crystal; symmetry; functional; result
P4S10; P-1; r2SCAN+rVV10 shifted to the HSE06 gap; "RI (long-wavelength limit) 2.32; high-frequency dielectric constant 5.36; n at 589 nm 2.44; optical anisotropy Δn in the long-wavelength limit 0.018; double refraction for 589 nm light 0.025; Abbe no. 13"
BiZnO2Cl; P21/m, monoclinic; r2SCAN shifted to the HSE06 gap with spin–orbit coupling; "RI (long-wavelength limit) 2.07; high-frequency dielectric constant 4.26; n at 589 nm 2.13; optical anisotropy Δn in the long-wavelength limit 0.066; double refraction for 589 nm light 0.077; Abbe no. 24"
Ra2MnZrO6; Fm-3m; r2SCAN+U shifted to the HSE06 gap; "RI (long-wavelength limit) 2.30; high-frequency dielectric constant 5.28; n at 589 nm 2.41; Abbe no. 13; photon energy at which the direct absorption coefficient reaches 1 μm⁻¹ 3.21 eV; calculated energy difference ΔE (absorption onset minus band gap) 0.03 eV"
C7H11Cl3O; P-1; r2SCAN+rVV10 shifted to the HSE06 gap; "RI (long-wavelength limit) 1.63; high-frequency dielectric constant 2.65; n at 589 nm 1.64; optical anisotropy Δn in the long-wavelength limit 0.114; double refraction for 589 nm light 0.121; Abbe no. 57"
Tl2RuBr2F4; P-1, triclinic; r2SCAN shifted to the HSE06 gap; "RI (long-wavelength limit) 2.02; high-frequency dielectric constant 4.09; n at 589 nm 1.89; optical anisotropy Δn in the long-wavelength limit 0.235; double refraction for 589 nm light 0.654; photon energy at which the direct absorption coefficient reaches 1 μm⁻¹ 1.74 eV"
GeTa3(PO4)6; R3, rhombohedral; r2SCAN shifted to the HSE06 gap; "RI (long-wavelength limit) 2.24; high-frequency dielectric constant 5.01; n at 589 nm 1.62; optical anisotropy Δn in the long-wavelength limit 0.687; double refraction for 589 nm light 0.291; photon energy at which the direct absorption coefficient reaches 1 μm⁻¹ 0.73 eV"
ludwigite-type Ni2CoO2(BO3); -; r2SCAN+U shifted to the HSE06 gap; "RI (long-wavelength limit) 2.14; high-frequency dielectric constant 4.59; n at 589 nm 2.23; optical anisotropy Δn in the long-wavelength limit 0.111; double refraction for 589 nm light 0.153; Abbe no. 16"
KCd2MoF8; P2/m, monoclinic; r2SCAN+U shifted to the HSE06 gap; "RI (long-wavelength limit) 1.55; high-frequency dielectric constant 2.42; n at 589 nm 1.57; optical anisotropy Δn in the long-wavelength limit 0.036; double refraction for 589 nm light 0.038; Abbe no. 47"
MgInVO4; C2/m, monoclinic; r2SCAN+U shifted to the HSE06 gap; "RI (long-wavelength limit) 1.92; high-frequency dielectric constant 3.67; n at 589 nm 1.97; optical anisotropy Δn in the long-wavelength limit 0.091; double refraction for 589 nm light 0.136; Abbe no. 20"
C11H20AuClN4O; P-1; r2SCAN+rVV10 shifted to the HSE06 gap; "RI (long-wavelength limit) 1.75; high-frequency dielectric constant 3.07; n at 589 nm 1.79; optical anisotropy Δn in the long-wavelength limit 0.198; double refraction for 589 nm light 0.221; Abbe no. 24"
K3NaTl2Br6; C2/m, monoclinic; r2SCAN+rVV10 shifted to the HSE06 gap; "RI (long-wavelength limit) 1.82; high-frequency dielectric constant 3.31; n at 589 nm 1.87; optical anisotropy Δn in the long-wavelength limit 0.014; double refraction for 589 nm light 0.016; Abbe no. 23"
C12H14N2S6; P-1, triclinic; r2SCAN+rVV10 shifted to the HSE06 gap; "RI (long-wavelength limit) 2.33; high-frequency dielectric constant 5.42; n at 589 nm 2.63; optical anisotropy Δn in the long-wavelength limit 1.029; double refraction for 589 nm light 1.865; photon energy at which the direct absorption coefficient reaches 1 μm⁻¹ 1.73 eV"
Ba2AgAs; Fm-3m, cubic; r2SCAN+rVV10 shifted to the HSE06 gap; "RI (long-wavelength limit) 4.50; high-frequency dielectric constant 20.2; n at 589 nm 2.80; photon energy at which the direct absorption coefficient reaches 1 μm⁻¹ 0.83 eV; calculated energy difference ΔE (absorption onset minus band gap) 0.34 eV; photon energy at which the direct absorption coefficient reaches 10 μm⁻¹ 0.87 eV"
Tl3PmAc2Se6; C2/m; r2SCAN+rVV10 shifted to the HSE06 gap; "RI (long-wavelength limit) 2.65; high-frequency dielectric constant 7.01; n at 589 nm 2.90; optical anisotropy Δn in the long-wavelength limit 0.012; double refraction for 589 nm light 0.022; photon energy at which the direct absorption coefficient reaches 1 μm⁻¹ 2.82 eV"
BaAg2MgV2O8; P-3, trigonal; r2SCAN shifted to the HSE06 gap; "RI (long-wavelength limit) 2.07; high-frequency dielectric constant 4.27; n at 589 nm 2.12; optical anisotropy Δn in the long-wavelength limit 0.049; double refraction for 589 nm light 0.049; Abbe no. 25"
CaTi2SnO6; Amm2, orthorhombic; r2SCAN shifted to the HSE06 gap; "RI (long-wavelength limit) 2.20; high-frequency dielectric constant 4.83; n at 589 nm 2.28; optical anisotropy Δn in the long-wavelength limit 0.050; double refraction for 589 nm light 0.050; Abbe no. 18"
C11H13BrN2O2; P21, monoclinic; r2SCAN+rVV10 shifted to the HSE06 gap; "RI (long-wavelength limit) 1.77; high-frequency dielectric constant 3.12; n at 589 nm 1.81; optical anisotropy Δn in the long-wavelength limit 0.233; double refraction for 589 nm light 0.271; Abbe no. 22"
Tl2UI2Br4; C2/m, monoclinic; r2SCAN+U shifted to the HSE06 gap; "RI (long-wavelength limit) 2.00; high-frequency dielectric constant 4.00; n at 589 nm 2.07; optical anisotropy Δn in the long-wavelength limit 0.030; double refraction for 589 nm light 0.034; Abbe no. 18"
Zn2SnSiP4; I-4, tetragonal; r2SCAN shifted to the HSE06 gap; "RI (long-wavelength limit) 3.08; high-frequency dielectric constant 9.49; n at 589 nm 3.47; optical anisotropy Δn in the long-wavelength limit 0.001; double refraction for 589 nm light 0.000; photon energy at which the direct absorption coefficient reaches 1 μm⁻¹ 2.42 eV"
BaSm2PtO5; P4/mbm, tetragonal; r2SCAN shifted to the HSE06 gap; "RI (long-wavelength limit) 2.21; high-frequency dielectric constant 4.89; n at 589 nm 2.28; optical anisotropy Δn in the long-wavelength limit 0.040; double refraction for 589 nm light 0.049; Abbe no. 26"
InAtBr; Cm, monoclinic; r2SCAN+rVV10 shifted to the HSE06 gap; "RI (long-wavelength limit) 2.27; high-frequency dielectric constant 5.14; n at 589 nm 2.45; optical anisotropy Δn in the long-wavelength limit 0.328; double refraction for 589 nm light 0.463; Abbe no. 7.9"
K2GeS6O21; P-3, trigonal; r2SCAN shifted to the HSE06 gap; "RI (long-wavelength limit) 1.56; high-frequency dielectric constant 2.44; n at 589 nm 1.57; optical anisotropy Δn in the long-wavelength limit 0.014; double refraction for 589 nm light 0.014; Abbe no. 72"
K3Zn(NO3)Cl4; Pnma; r2SCAN shifted to the HSE06 gap; "RI (long-wavelength limit) 1.58; high-frequency dielectric constant 2.49; n at 589 nm 1.59; optical anisotropy Δn in the long-wavelength limit 0.065; double refraction for 589 nm light 0.070; Abbe no. 52"
Rb6Zn2O5; C2/m, monoclinic; r2SCAN shifted to the HSE06 gap; "RI (long-wavelength limit) 1.74; high-frequency dielectric constant 3.02; n at 589 nm 1.80; optical anisotropy Δn in the long-wavelength limit 0.075; double refraction for 589 nm light 0.112; Abbe no. 14"